Calculated properties

Crystal & Space group & Method & Result \\
\hline
HfZrIn$_{2}$ & P4/mmm & r2SCAN & minimum Hf–Zr interatomic distance 3.12 Å; nearest-neighbour spacing d(In–In) 3.12 Å \\
CaCd3Zn4Al4As4S8 & R3m & r2SCAN & net magnetization 0.00 μB/atom \\
Cs$_{3}$Sn$_{2}$Cl$_{7}$ & I4/mmm & r2SCAN+rVV10 shifted to the HSE06 gap & long-wavelength refractive index 2.04; electronic dielectric constant 4.16; refractive index n (λ = 589 nm) 2.18; long-wavelength birefringence 0.165; birefringence at a wavelength of 589 nm 0.184; energy at which direct absorption first reaches 1 per micrometre 1.74 eV \\
C14H14Cu2I2N4 & C2/c & r2SCAN+rVV10 & unsigned quadrupole coupling constant (QCC) of I 594 MHz; I NQR frequency ν$_{NQR}$ (highest line) 173 MHz \\